{"compound": "Pt2TiO6", "space_group": "P42/mnm", "system": "temperature: 300, mass of: Pt, mass: 48.0", "method": "Boltzmann equation in r²SCAN, with Pt's mass set to 48", "mean lattice thermal conductivity at 300 K by the Boltzmann equation in r2SCAN, with one element's mass changed [W/(m K)]": 29.05, "lattice thermal conductivity in its best direction at 300 K by the Boltzmann equation in r2SCAN, with one element's mass changed [W/(m K)]": 32.57, "lattice thermal conductivity in its worst direction at 300 K by the Boltzmann equation in r2SCAN, with one element's mass changed [W/(m K)]": 27.29, "ratio of the best direction's lattice thermal conductivity to the worst's at 300 K by the Boltzmann equation in r2SCAN, with one element's mass changed": 1.19, "mean lattice thermal conductivity with one isotope of each element at 300 K by the Boltzmann equation in r2SCAN, with one element's mass changed [W/(m K)]": 29.44, "mean width of the phonons, as a share of their frequency, at 300 K by the Boltzmann equation in r2SCAN, with one element's mass changed [%]": 0.79}
{"compound": "Bi2Al4O9", "space_group": "Pbam", "system": "temperature: 300, mass of: Bi, mass: 27.0", "method": "Boltzmann equation in r²SCAN, with Bi's mass set to 27", "mean lattice thermal conductivity at 300 K by the Boltzmann equation in r2SCAN, with one element's mass changed [W/(m K)]": 11.57, "lattice thermal conductivity in its best direction at 300 K by the Boltzmann equation in r2SCAN, with one element's mass changed [W/(m K)]": 13.98, "lattice thermal conductivity in its worst direction at 300 K by the Boltzmann equation in r2SCAN, with one element's mass changed [W/(m K)]": 9.67, "ratio of the best direction's lattice thermal conductivity to the worst's at 300 K by the Boltzmann equation in r2SCAN, with one element's mass changed": 1.45, "mean lattice thermal conductivity with one isotope of each element at 300 K by the Boltzmann equation in r2SCAN, with one element's mass changed [W/(m K)]": 11.66, "mean width of the phonons, as a share of their frequency, at 300 K by the Boltzmann equation in r2SCAN, with one element's mass changed [%]": 1.05}